chalcopyrite CuInTe2
functional: DFT (PBE)
unit cell volume: 500.7 Å³
number of formula units Z: 4

rock-salt SiC (Fm-3m, no. 225)
functional: DFT (PBE)
unit cell volume: 66.66 Å³
number of formula units Z: 4
volume per atom: 8.332 Å³

Pd5Tl (Cmmm, no. 65)
functional: DFT (PBEsol)
unit cell volume (12 atoms): 186.6 Å³

6H-perovskite Ba3CoSb2O9
functional: r2SCAN+U
unit cell volume: 432.9 Å³
number of atoms in the cell: 30
volume per atom: 14.43 Å³

AgPd2Br5 (C2/c)
functional: r2SCAN+rVV10
unit cell volume (Z = 4): 847.4 Å³

Pt2CuAl (Cmmm)
functional: PET-OMAD-S (machine-learned potential)
unit cell volume (Z = 2): 109.0 Å³

Al5InN6 (P2/m, no. 10)
functional: DFT (PBEsol)
unit cell volume (Z = 1): 108.6 Å³

MnP2 (P6/mmm, no. 191)
functional: DFT (PBEsol)
remark: not the ground state
unit cell volume: 38.54 Å³
number of formula units Z: 1

Zn2TeCl2 (C2/m, no. 12)
functional: r2SCAN+D3(BJ)
unit cell volume: 238.3 Å³
number of formula units Z: 2

ZrTiN2 (R-3m)
functional: DFT (LDA)
unit cell volume (hexagonal axes): 124.2 Å³
number of formula units Z: 3
volume per atom: 10.35 Å³

AgAl3 (Cmcm, no. 63)
functional: r2SCAN+rVV10
unit cell volume: 260.2 Å³
number of atoms in the cell: 16
volume per atom: 16.27 Å³

body-centered tetragonal C
functional: MACE-MPA-0+D3(BJ) (machine-learned potential)
unit cell volume: 47.45 Å³
number of atoms in the cell: 8
volume per atom: 5.932 Å³